First-principles data

In2Ga3Al3Sb8 (space group P1), neutral In vacancy (site 1 of 2), 32-atom cell, from the pure elements / r2SCAN+D3(BJ)-ATM (remark: doubtful) / formation energy E_f 2.53 eV
Cu₂MgGeTe₄ (space group I4̄2m), neutral Te vacancy, under tellurium-rich conditions / r2SCAN+rVV10 / formation energy E_f 2.15 eV
TaNb2CN2 (space group P3m1), neutral Nb-on-Ta antisite (site 2 of 2), 48-atom cell, from the pure elements / r2SCAN / formation energy E_f -0.06 eV
ScCuSnS₃ (space group P2₁/m), neutral interstitial Sn, vs. pure elements, 36 atoms/cell / HSE06 (remark: doubtful: it includes the strain energy of another functional's geometry) / formation energy E_f 2.16 eV
InGaSe2 (space group P-6m2), neutral In vacancy (next to 1 In and 3 Se), 48-atom cell, from the pure elements / LDA (remark: doubtful: it includes the strain energy of another functional's geometry) / formation energy E_f 2.56 eV
Ti5Nb3C4 (space group Cm), neutral B interstitial, 24-atom cell, from the pure elements / MS-PBEl (remark: doubtful: it includes the strain energy of another functional's geometry) / formation energy E_f -1.01 eV
Ta₂W₂Mo₃P₇ (space group P3m1), neutral W-on-Mo antisite (site 2 of 3), vs. pure elements, 56 atoms/cell / GAM (remark: doubtful: it includes the strain energy of another functional's geometry) / formation energy E_f 0.54 eV
AgFeMo₂O₈ (space group C2/m), neutral O vacancy, under oxygen-rich conditions / r2SCAN+rVV10 / formation energy E_f 3.65 eV
layered antiperovskite Li7O2Br3 (space group I4/mmm), neutral O vacancy, 24-atom cell, from the pure elements / MACE-MPA-0 (machine-learned potential) / formation energy E_f 6.18 eV
Zr₄InGe₇ (space group I4̄m2), neutral Zr vacancy, under zirconium-rich conditions / r2SCAN / formation energy E_f 2.97 eV
LaMgCu₂ (space group P6₃/mmc), neutral Cu vacancy, under copper-rich conditions / r2SCAN / formation energy E_f 0.48 eV
SrMg2N2 (space group P-3m1), neutral N vacancy, N-rich / r2SCAN / formation energy E_f 4.21 eV
Y₂Ir₃AuSi₄ (space group C222), neutral Si-on-Au antisite, vs. pure elements, 40 atoms/cell / r2SCAN / formation energy E_f 0.33 eV
K4Ag2SbBi (space group Amm2), neutral Bi vacancy, 32-atom cell, from the pure elements / MS1 (remark: doubtful: it includes the strain energy of another functional's geometry) / formation energy E_f 2.58 eV
Pb₃ZrTi₂O₉ (space group Pmm2), neutral O vacancy, under oxygen-rich conditions / r2SCAN / formation energy E_f 5.01 eV
LaPt6Ga4 (space group P-6m2), neutral Pt vacancy (11-fold site), 33-atom cell, from the pure elements / r2SCAN+SOC (remark: doubtful: it includes the strain energy of another functional's geometry) / formation energy E_f 1.29 eV
MgCuAl₄ (space group Cmcm), neutral Mg vacancy, under magnesium-rich conditions / r2SCAN / formation energy E_f 0.84 eV
La4Pt3Au (space group Pmm2), neutral Au interstitial, 32-atom cell, from the pure elements / PBEsol / formation energy E_f 1.02 eV
Zr3NbN2 (space group Cmcm), neutral N vacancy, N-rich / r2SCAN / formation energy E_f 3.83 eV
Ba₁₂V₄O₁₉ (space group C2/m), neutral O vacancy, under oxygen-rich conditions / r2SCAN / formation energy E_f 5.55 eV
Zr₂CoSi₂ (space group C2/m), neutral Si vacancy, Wyckoff position 4i (0.49, 0, 0.62), Si-rich limit / r2SCAN / formation energy E_f 3.68 eV
NbCo₄Ni (space group F4̄3m), neutral Ni vacancy, vs. pure elements, 24 atoms/cell / PBEsol / formation energy E_f 2.19 eV
Mg₂Y₃CrS₈ (space group R3̄m), neutral interstitial H atom, vs. pure elements, 28 atoms/cell / PBEsol / formation energy E_f 0.72 eV
Ga7P3Sb4 (space group Cm), neutral P-on-Ga antisite (site 4 of 7), 42-atom cell, from the pure elements / AM05 (remark: doubtful: it includes the strain energy of another functional's geometry) / formation energy E_f 1.87 eV
wolframite-type magnesium molybdate, neutral Mo vacancy, under molybdenum-rich conditions / r2SCAN / formation energy E_f 13.16 eV
VTaC2 (space group P4mm), neutral V-on-Ta antisite (site 2 of 3), 48-atom cell, from the pure elements / r2SCAN+rVV10+SOC (remark: doubtful: it includes the strain energy of another functional's geometry) / formation energy E_f 0.32 eV
zinc monosulfide (space group P3m1), neutral Zn vacancy, 1a position, fractional coordinates 0, 0, 0.25, zinc-rich environment / r2SCAN / formation energy E_f 4.66 eV
Ba₆Ag₃Au (space group P2₁/m), neutral Au vacancy, under gold-rich conditions / r2SCAN / formation energy E_f 1.68 eV
WMoS₄ (space group Amm2), neutral S vacancy, sulfur-rich environment, lattice site 4d at (x, y, z) = (0, 0.12, 0.33) / r2SCAN+rVV10 / formation energy E_f 3.10 eV
HfAuZn₄ (space group P6/mmm), neutral Au vacancy, vs. pure elements, 36 atoms/cell / PBEsol / formation energy E_f 1.91 eV
LaAgCdP₂ (space group P3m1), neutral Cd-on-P antisite (next to 1 Ag, 3 Cd and 3 La), vs. pure elements, 30 atoms/cell / PBEsol / formation energy E_f 2.75 eV
MgIr2In (space group P4/mmm), neutral In vacancy, 32-atom cell, from the pure elements / HSE06 (remark: doubtful: it includes the strain energy of another functional's geometry) / formation energy E_f 4.64 eV